First-principles data

With HSE06 + spin-orbit coupling, we obtain for conduction electrons in VO(PO4) (P4/n, tetragonal) (remark: The electrons are so heavy that they may hop rather than move in bands, which the calculation assumes) a peak τ-scaled power factor σS²/τ at 300 K of 12 ×10¹⁰ W/(m K² s), a peak τ-scaled power factor σS²/τ at 600 K of 18 ×10¹⁰ W/(m K² s) and a peak τ-scaled power factor σS²/τ at 900 K of 17 ×10¹⁰ W/(m K² s). Calculations on NiRh4 (Immm, orthorhombic) with r²SCAN yield a computed band gap of 0.00 eV. With GGA-PBEsol, we obtain for Cu2HgCl2Br2 (C2, monoclinic) (remark: without LO-TO splitting) a highest optical phonon frequency at Γ of 250 1/cm. Calculations on Zn2Sn2As3N (C2, monoclinic) with r²SCAN + spin-orbit coupling (remark: The undoped crystal's own electrons and holes change the coefficient by 10 μV/K or more up to 10¹⁹ per cm³ at 300 K, up to 10²⁰ at 600 K and up to 10²⁰ at 900 K, and the second set's often at heavier doping and lower temperature too. Those values, of which some even have their sign reversed, hang on the gap, and on giving electrons and holes the same relaxation time. r2SCAN usually makes a gap too narrow. HSE06 gives these bands a gap of 0.27 eV) yield an undoped electrical conductivity over relaxation time at 300 K of 0.58 ×10¹⁸ per Ω m s, an undoped electrical conductivity over relaxation time at 600 K of 1.7 ×10¹⁸ per Ω m s and an undoped electrical conductivity over relaxation time at 900 K of 3.2 ×10¹⁸ per Ω m s. Calculations on TiMo2Al9 (Fmmm) with PET-OMAD-S (machine-learned potential) yield a ΔH_f of -0.33 eV/atom. Calculations on a film of La(0001) (P63/mmc) on AlN(10-10) (P63mc) with r²SCAN+rVV10 (remark: this method failed a lab check: work of separation) yield a separation work of 2.41 J/m^2. With r²SCAN, we obtain for YSi (Cmcm, orthorhombic) a 4d-projected electron count per Y site in the occupied bands of 2.2, a DOS-weighted average of E − E_F over occupied Y 4d states of -2.09 eV, a 3p-projected electron count per Si site in the occupied bands of 3.0 and a DOS-weighted average of E − E_F over occupied Si 3p states of -2.96 eV. Calculations on TlCaBr3 (Cmcm, orthorhombic) with r²SCAN+rVV10 shifted to the HSE06 gap yield an index of refraction along a at a wavelength of 589 nm of 2.03, a refractive index at 589 nm for light polarized along b of 2.04 and an index of refraction along c at a wavelength of 589 nm of 2.03. Calculations on BaAu2SnSe2S2 (C2, monoclinic) with HSE yield a directionally averaged hole effective mass (harmonic mean) of 0.627 m₀ and a formation energy referenced to the I222 phases of BaAu2SnS4 and BaAu2SnSe4 of 3.738 meV/atom. Calculations on NpO3 (R-3c, rhombohedral) with r²SCAN yield a volume per atom of 16.9 Å³/atom. Calculations on Ca2AuN (R-3m, rhombohedral) with r²SCAN yield a formation energy relative to the convex hull of 18 meV/atom, a cohesive energy (E_coh) of 4.00 eV/atom, a density ρ of 6.00 g/cm³ and a formation energy with SOC of -0.877 eV/atom. Calculations on ScZr2Zn6 (P6/mmm, hexagonal) with r²SCAN yield a real dielectric function ε_1(633 nm) of -2.3 and an ε_2 at 633 nm of 13.